First-principles data

crystal  symmetry  method  result
chalcopyrite AgAlSe2  -  DFT (r2SCAN)  average linear TEC at T = 100 K 3.0 10⁻⁶/K; average linear TEC at T = 200 K 5.7 10⁻⁶/K; average linear TEC at room temperature 6.6 10⁻⁶/K; average linear TEC at T = 400 K 6.9 10⁻⁶/K; average linear TEC at T = 500 K 7.1 10⁻⁶/K; average linear TEC at T = 700 K 7.3 10⁻⁶/K
Y5Ge3  P6_3/mcm, #193  DFT (r2SCAN)  average linear TEC at T = 100 K 7.7 10⁻⁶/K; average linear TEC at T = 200 K 9.7 10⁻⁶/K; average linear TEC at room temperature 10.2 10⁻⁶/K; average linear TEC at T = 400 K 10.4 10⁻⁶/K; average linear TEC at T = 500 K 10.6 10⁻⁶/K; average linear TEC at T = 700 K 10.7 10⁻⁶/K
C15b HfNi5  -  DFT (r2SCAN)  average linear TEC at T = 1000 K 11.1 10⁻⁶/K; average linear TEC at T = 1300 K 11.1 10⁻⁶/K